First-principles data

* Te2S7 in C2, no. 5: r²SCAN+rVV10 calculated least direct gap 1.53 eV
* Fe3Ge in I4/mmm, no. 139: r²SCAN energy of formation -0.03 eV/atom
* Ta2Nb2SiTe4 in C2/m, no. 12, non-spin-polarized: r²SCAN+rVV10 volume 26.4 Å³/atom
* MnWF5 in I-4, no. 82: r²SCAN+U calculated least direct gap 2.90 eV
* ScTaO2 in Pnnm, no. 58, ε_biax = +1% in the (100) plane, all other strains zero: GGA-PBE calculated band gap 0.00 eV
* rock salt CsF in Fm-3m, no. 225: r²SCAN+rVV10 density 4.79 g/cm³, energy above competing phases -359 meV/atom, cohesive energy 3.75 eV/atom; vs observed: density 4.65 g/cm³, cohesive energy 164.5 kcal/mol
* ScRhP in Pnma: GGA-PBE net moment 0.00 μB/atom
* Li3PS4(100) surface in I-42m, no. 121, 8.3 Å thick film: r²SCAN+rVV10 surface ionization energy 5.97 eV
* Na2Cu4Te3 in P-3m1, no. 164: r²SCAN density 5.65 g/cm³, cohesive energy 2.97 eV/atom, states at Fermi level 0.01 per eV per atom
* LiYSn in Pnma, no. 62: r²SCAN bulk modulus 56 GPa
* YWO4Br in C2/m: r²SCAN density 5.52 g/cm³, energy above competing phases 5 meV/atom, cohesive energy 6.28 eV/atom
* LiP3S2 in P21/m: r²SCAN energy of formation -0.29 eV/atom
* Ti3Pt3ZnSb2 in Imm2, no. 44: r²SCAN volume 19.1 Å³/atom
* CaPb2Cl6 in I4/mmm, no. 139: r²SCAN+rVV10 energy of formation -1.87 eV/atom
* AsSeI in P2_1/m, no. 11: GGA-PBE energy of formation -0.19 eV/atom
* tetragonal ZrO2: DD-r²SCANH with spin-orbit coupling calculated band gap 6.39 eV; vs observed: band gap 5.8 eV (tetragonal)
* Li2ZrN2 in P-3m1, no. 164, uniaxially strained by +2% along [11-20], zero transverse strain: GW (G0W0 from PBEsol) calculated band gap 2.66 eV
* ScWTcOs in P4/nmm: r²SCAN volume 15.6 Å³/atom
* 2H-SnS2 in P-3m1: r²SCAN+rVV10 barrier to sliding 1.72 meV/Å², barrier to sliding, at the harder gap if there are two 1.72 meV/Å²
* Ba3SrTa2O9 in P63/m: HSE06 calculated least direct gap 5.74 eV
* rock salt BaTe in Fm-3m, no. 225: HSEsol calculated smallest direct gap 2.603 eV
* ordered Na0.25Li0.75Cl in Pm-3m, no. 221: GGA-PBEsol transverse speed of sound in a polycrystal 3.101 km/s, elastic Debye temperature 391.2 K
* ordered Cs0.2K0.8Br in Immm, no. 71: r²SCAN density 2.95 g/cm³, energy above competing phases 17 meV/atom, cohesive energy 3.05 eV/atom
* SrLaFe2O6 in C2, no. 5: r²SCAN volume 11.7 Å³/atom